compound  space group  system  theory  remark  result
C₁₀H₁₄B₂CdCl₄N₂O₄  P1̄  conduction-band electrons  r2SCAN + spin-orbit coupling  The electrons are so heavy that they may hop rather than move in bands, which the calculation assumes  Seebeck coefficient at 600 K (doping 1e+18 per cm³) -708 μV/K; Seebeck coefficient at 600 K (doping 1e+19 per cm³) -510 μV/K; Seebeck coefficient at 600 K (doping 1e+20 per cm³) -312 μV/K; Seebeck coefficient at 600 K (doping 1e+21 per cm³) -119 μV/K
BiGeF5  P1  holes  r2SCAN + spin-orbit coupling  The holes are so heavy that they may hop rather than move in bands, which the calculation assumes  Seebeck coefficient at 600 K (doping 1e+18 per cm³) 780 μV/K; Seebeck coefficient at 600 K (doping 1e+19 per cm³) 582 μV/K; Seebeck coefficient at 600 K (doping 1e+20 per cm³) 384 μV/K; Seebeck coefficient at 600 K (doping 1e+21 per cm³) 188 μV/K
Li8SnO6  R-3  holes  r2SCAN + spin-orbit coupling  -  Seebeck coefficient at 600 K (doping 1e+18 per cm³) 860 μV/K; Seebeck coefficient at 600 K (doping 1e+19 per cm³) 661 μV/K; Seebeck coefficient at 600 K (doping 1e+20 per cm³) 463 μV/K; Seebeck coefficient at 600 K (doping 1e+21 per cm³) 267 μV/K
Li₅Pt₂H₉  I4/mcm  conduction-band electrons  HSE06 + spin-orbit coupling  -  Seebeck coefficient at 600 K (doping 1e+18 per cm³) -474 μV/K; Seebeck coefficient at 600 K (doping 1e+19 per cm³) -280 μV/K; Seebeck coefficient at 600 K (doping 1e+20 per cm³) -110 μV/K
TeOF₂  P2₁  conduction-band electrons  HSE06 + spin-orbit coupling  -  Seebeck coefficient at 600 K (doping 1e+18 per cm³) -686 μV/K; Seebeck coefficient at 600 K (doping 1e+19 per cm³) -488 μV/K; Seebeck coefficient at 600 K (doping 1e+20 per cm³) -292 μV/K; Seebeck coefficient at 600 K (doping 1e+21 per cm³) -118 μV/K
CaSn(PO₄)₂  C2/m  hole carriers  HSE06 + spin-orbit coupling  -  Seebeck coefficient at 600 K (doping 1e+18 per cm³) 745 μV/K; Seebeck coefficient at 600 K (doping 1e+19 per cm³) 547 μV/K; Seebeck coefficient at 600 K (doping 1e+20 per cm³) 349 μV/K; Seebeck coefficient at 600 K (doping 1e+21 per cm³) 153 μV/K
Ga₂SnTe  I4̄2d  conduction-band electrons  HSE06 + spin-orbit coupling  -  Seebeck coefficient at 600 K (doping 1e+18 per cm³) -272 μV/K; Seebeck coefficient at 600 K (doping 1e+19 per cm³) -200 μV/K; Seebeck coefficient at 600 K (doping 1e+20 per cm³) -142 μV/K
Ge₂As₂Se₅  P3̄m1  hole carriers  HSE06 + spin-orbit coupling  -  Seebeck coefficient at 600 K (doping 1e+18 per cm³) 585 μV/K; Seebeck coefficient at 600 K (doping 1e+19 per cm³) 417 μV/K; Seebeck coefficient at 600 K (doping 1e+20 per cm³) 231 μV/K; Seebeck coefficient at 600 K (doping 1e+21 per cm³) 98 μV/K
Sr₂CaSe₃  P3̄m1  hole carriers  r2SCAN + spin-orbit coupling  -  Seebeck coefficient at 600 K (doping 1e+18 per cm³) 590 μV/K; Seebeck coefficient at 600 K (doping 1e+19 per cm³) 392 μV/K; Seebeck coefficient at 600 K (doping 1e+20 per cm³) 203 μV/K
ZnGeAsP  I212121  holes  HSE06 + spin-orbit coupling  -  Seebeck coefficient at 600 K (doping 1e+18 per cm³) 570 μV/K; Seebeck coefficient at 600 K (doping 1e+19 per cm³) 374 μV/K; Seebeck coefficient at 600 K (doping 1e+20 per cm³) 197 μV/K; Seebeck coefficient at 600 K (doping 1e+21 per cm³) 77 μV/K
SrZrSi3O9  P-6c2  holes  r2SCAN + spin-orbit coupling  -  Seebeck coefficient at 600 K (doping 1e+18 per cm³) 768 μV/K; Seebeck coefficient at 600 K (doping 1e+19 per cm³) 569 μV/K; Seebeck coefficient at 600 K (doping 1e+20 per cm³) 371 μV/K; Seebeck coefficient at 600 K (doping 1e+21 per cm³) 174 μV/K
C₁₀H₁₄CuIS₂  C2/m  conduction-band electrons  r2SCAN + spin-orbit coupling  -  Seebeck coefficient at 600 K (doping 1e+18 per cm³) -714 μV/K; Seebeck coefficient at 600 K (doping 1e+19 per cm³) -515 μV/K; Seebeck coefficient at 600 K (doping 1e+20 per cm³) -317 μV/K; Seebeck coefficient at 600 K (doping 1e+21 per cm³) -115 μV/K
CaLa2B10O19  C2  electrons  r2SCAN + spin-orbit coupling  The electrons are so heavy that they may hop rather than move in bands, which the calculation assumes  Seebeck coefficient at 600 K (doping 1e+18 per cm³) -903 μV/K; Seebeck coefficient at 600 K (doping 1e+19 per cm³) -704 μV/K; Seebeck coefficient at 600 K (doping 1e+20 per cm³) -506 μV/K; Seebeck coefficient at 600 K (doping 1e+21 per cm³) -307 μV/K
BaLa₂Ti₃O₁₀  Cmcm  hole carriers  HSE06 + spin-orbit coupling  -  Seebeck coefficient at 600 K (doping 1e+18 per cm³) 781 μV/K; Seebeck coefficient at 600 K (doping 1e+19 per cm³) 583 μV/K; Seebeck coefficient at 600 K (doping 1e+20 per cm³) 385 μV/K; Seebeck coefficient at 600 K (doping 1e+21 per cm³) 195 μV/K
Ba₂CaGa₂P₄  C2/m  conduction-band electrons  HSE06 + spin-orbit coupling  -  Seebeck coefficient at 600 K (doping 1e+18 per cm³) -536 μV/K; Seebeck coefficient at 600 K (doping 1e+19 per cm³) -342 μV/K; Seebeck coefficient at 600 K (doping 1e+20 per cm³) -172 μV/K; Seebeck coefficient at 600 K (doping 1e+21 per cm³) -27 μV/K
BaTe₃  P4̄2₁m  hole carriers  HSE06 + spin-orbit coupling  -  Seebeck coefficient at 600 K (doping 1e+18 per cm³) 747 μV/K; Seebeck coefficient at 600 K (doping 1e+19 per cm³) 549 μV/K; Seebeck coefficient at 600 K (doping 1e+20 per cm³) 351 μV/K; Seebeck coefficient at 600 K (doping 1e+21 per cm³) 161 μV/K
C40 CrSi2  P6222  holes  r2SCAN + spin-orbit coupling  The undoped crystal's own electrons and holes change the coefficient by 10 μV/K or more up to 10¹⁹ per cm³ at 600 K and up to 10²⁰ at 900 K, and the second set's often at heavier doping and lower temperature too. Those values hang on the gap, and on giving electrons and holes the same relaxation time. HSE06 gives these bands a gap of 1.37 eV  Seebeck coefficient at 600 K (doping 1e+18 per cm³) 248 μV/K; Seebeck coefficient at 600 K (doping 1e+19 per cm³) 500 μV/K; Seebeck coefficient at 600 K (doping 1e+20 per cm³) 327 μV/K; Seebeck coefficient at 600 K (doping 1e+21 per cm³) 159 μV/K
Bi4Ti3O12  Cc  holes  HSE06 + spin-orbit coupling  -  Seebeck coefficient at 600 K (doping 1e+18 per cm³) 761 μV/K; Seebeck coefficient at 600 K (doping 1e+19 per cm³) 563 μV/K; Seebeck coefficient at 600 K (doping 1e+20 per cm³) 364 μV/K; Seebeck coefficient at 600 K (doping 1e+21 per cm³) 166 μV/K
Ge2OF2  C2/m  electrons  HSE06 + spin-orbit coupling  -  Seebeck coefficient at 600 K (doping 1e+18 per cm³) -718 μV/K; Seebeck coefficient at 600 K (doping 1e+19 per cm³) -520 μV/K; Seebeck coefficient at 600 K (doping 1e+20 per cm³) -324 μV/K; Seebeck coefficient at 600 K (doping 1e+21 per cm³) -147 μV/K
Ba₅OSe₄  I4  conduction-band electrons  HSE06 + spin-orbit coupling  -  Seebeck coefficient at 600 K (doping 1e+18 per cm³) -605 μV/K; Seebeck coefficient at 600 K (doping 1e+19 per cm³) -408 μV/K; Seebeck coefficient at 600 K (doping 1e+20 per cm³) -219 μV/K; Seebeck coefficient at 600 K (doping 1e+21 per cm³) -67 μV/K
ZnRh2Se4  Fd-3m  holes  r2SCAN + spin-orbit coupling  The undoped crystal's own electrons and holes change the coefficient by 10 μV/K or more up to 10¹⁹ per cm³ at 600 K and up to 10²⁰ at 900 K, and the second set's often at heavier doping and lower temperature too. Those values, of which some even have their sign reversed, hang on the gap, and on giving electrons and holes the same relaxation time. r2SCAN usually makes a gap too narrow. HSE06 gives these bands a gap of 1.17 eV  Seebeck coefficient at 600 K (doping 1e+18 per cm³) -279 μV/K; Seebeck coefficient at 600 K (doping 1e+19 per cm³) 478 μV/K; Seebeck coefficient at 600 K (doping 1e+20 per cm³) 384 μV/K; Seebeck coefficient at 600 K (doping 1e+21 per cm³) 186 μV/K
SnGe₄O₉  C2  hole carriers  r2SCAN + spin-orbit coupling  -  Seebeck coefficient at 600 K (doping 1e+18 per cm³) 795 μV/K; Seebeck coefficient at 600 K (doping 1e+19 per cm³) 597 μV/K; Seebeck coefficient at 600 K (doping 1e+20 per cm³) 398 μV/K; Seebeck coefficient at 600 K (doping 1e+21 per cm³) 199 μV/K
Mg₃N₂  R3̄c  conduction-band electrons  r2SCAN + spin-orbit coupling  -  Seebeck coefficient at 600 K (doping 1e+18 per cm³) -384 μV/K; Seebeck coefficient at 600 K (doping 1e+19 per cm³) -196 μV/K; Seebeck coefficient at 600 K (doping 1e+20 per cm³) -63 μV/K
SrTi(PO4)2  C2/c  electrons  r2SCAN + spin-orbit coupling  -  Seebeck coefficient at 600 K (doping 1e+18 per cm³) -785 μV/K; Seebeck coefficient at 600 K (doping 1e+19 per cm³) -587 μV/K; Seebeck coefficient at 600 K (doping 1e+20 per cm³) -388 μV/K; Seebeck coefficient at 600 K (doping 1e+21 per cm³) -184 μV/K
BaSrHf2O6  I-42m  holes  r2SCAN + spin-orbit coupling  -  Seebeck coefficient at 600 K (doping 1e+18 per cm³) 826 μV/K; Seebeck coefficient at 600 K (doping 1e+19 per cm³) 627 μV/K; Seebeck coefficient at 600 K (doping 1e+20 per cm³) 429 μV/K; Seebeck coefficient at 600 K (doping 1e+21 per cm³) 233 μV/K
NaPTeO₅  P1̄  hole carriers  r2SCAN + spin-orbit coupling  -  Seebeck coefficient at 600 K (doping 1e+18 per cm³) 727 μV/K; Seebeck coefficient at 600 K (doping 1e+19 per cm³) 529 μV/K; Seebeck coefficient at 600 K (doping 1e+20 per cm³) 331 μV/K; Seebeck coefficient at 600 K (doping 1e+21 per cm³) 140 μV/K
SnO  Pmn2₁  hole carriers  r2SCAN + spin-orbit coupling  -  Seebeck coefficient at 600 K (doping 1e+18 per cm³) 628 μV/K; Seebeck coefficient at 600 K (doping 1e+19 per cm³) 430 μV/K; Seebeck coefficient at 600 K (doping 1e+20 per cm³) 236 μV/K; Seebeck coefficient at 600 K (doping 1e+21 per cm³) 83 μV/K
YGa₂BO₆  C2/c  hole carriers  r2SCAN + spin-orbit coupling  -  Seebeck coefficient at 600 K (doping 1e+18 per cm³) 778 μV/K; Seebeck coefficient at 600 K (doping 1e+19 per cm³) 580 μV/K; Seebeck coefficient at 600 K (doping 1e+20 per cm³) 383 μV/K; Seebeck coefficient at 600 K (doping 1e+21 per cm³) 200 μV/K
WOCl₄  I4  conduction-band electrons  r2SCAN + spin-orbit coupling  -  Seebeck coefficient at 600 K (doping 1e+18 per cm³) -720 μV/K; Seebeck coefficient at 600 K (doping 1e+19 per cm³) -522 μV/K; Seebeck coefficient at 600 K (doping 1e+20 per cm³) -326 μV/K; Seebeck coefficient at 600 K (doping 1e+21 per cm³) -141 μV/K
BaCa₄Se₅  C2/m  hole carriers  HSE06 + spin-orbit coupling  -  Seebeck coefficient at 600 K (doping 1e+18 per cm³) 581 μV/K; Seebeck coefficient at 600 K (doping 1e+19 per cm³) 384 μV/K; Seebeck coefficient at 600 K (doping 1e+20 per cm³) 196 μV/K; Seebeck coefficient at 600 K (doping 1e+21 per cm³) 63 μV/K
SrIr₂P₂  P3₂21  conduction-band electrons  r2SCAN + spin-orbit coupling  The undoped crystal's own electrons and holes change the coefficient by 10 μV/K or more up to 10¹⁸ per cm³ at 300 K, up to 10²⁰ at 600 K and up to 10²⁰ at 900 K, and the second set's often at heavier doping and lower temperature too. Those values hang on the gap, and on giving electrons and holes the same relaxation time. r2SCAN usually makes a gap too narrow. HSE06 gives these bands a gap of 0.51 eV  Seebeck coefficient at 600 K (doping 1e+18 per cm³) -63 μV/K; Seebeck coefficient at 600 K (doping 1e+19 per cm³) -137 μV/K; Seebeck coefficient at 600 K (doping 1e+20 per cm³) -275 μV/K; Seebeck coefficient at 600 K (doping 1e+21 per cm³) -125 μV/K
C₂H₆BaN₈O₄  C2/c  conduction-band electrons  r2SCAN + spin-orbit coupling  -  Seebeck coefficient at 600 K (doping 1e+18 per cm³) -759 μV/K; Seebeck coefficient at 600 K (doping 1e+19 per cm³) -560 μV/K; Seebeck coefficient at 600 K (doping 1e+20 per cm³) -361 μV/K; Seebeck coefficient at 600 K (doping 1e+21 per cm³) -158 μV/K